formula; space group; functional; remark; result
ZrO2 covered by crystalline Au, with 2 interfacial O atoms per nm²; -; DFT-r2SCAN; "a learned potential made the glass; this method failed its lab check"; metal gate effective work function 5.587 eV
RbKO; F-43m; DFT (LDA); -; frequency of the lowest Γ-point optical mode (negative values denote imaginary frequencies) 139.6 cm-1